First-principles data

When YbN2H4 (I4_1/amd) is calculated with r2SCAN, the first-neighbor distance r(N–H) is 1.03 Å and the first-neighbor distance r(Yb–N) is 2.45 Å.
When RhTiSi (P2_1/m) is calculated with r2SCAN, the first-neighbor distance r(Rh–Si) is 2.37 Å and the first-neighbor distance r(Ti–Si) is 2.63 Å.
When Rh3PdSe8 (C2/m) is calculated with r2SCAN+rVV10, the first-neighbor distance r(Rh–Se) is 2.47 Å and the first-neighbor distance r(Pd–Se) is 2.51 Å.
When Co4CuGa11 (P2/m) is calculated with r2SCAN, the first-neighbor distance r(Co–Ga) is 2.27 Å and the first-neighbor distance r(Co–Cu) is 2.47 Å.
We ran r2SCAN on SnCuYS3 (P2_1/m) and found that its first-neighbor distance r(Cu–S) is 2.33 Å, its first-neighbor distance r(Sn–S) is 2.68 Å and its first-neighbor distance r(Y–S) is 2.74 Å.
We ran r2SCAN on PtNi2 (C2/m) and found that its first-neighbor distance r(Ni–Pt) is 2.53 Å.
We ran r2SCAN on Au2PdMg (P4/mmm) and found that its shortest Au–Au distance is 2.84 Å and its first-neighbor distance r(Mg–Pd) is 2.84 Å.
When Zn13La (Fm-3c) is calculated with r2SCAN, the shortest Zn–Zn distance is 2.52 Å and the first-neighbor distance r(La–Zn) is 3.50 Å.